## Sr₂CdAs₂ (Cmc2₁)
r2SCAN results
conventional cell volume: 580.0 Å³
number of atoms in the cell: 20
volume per atom: 29.00 Å³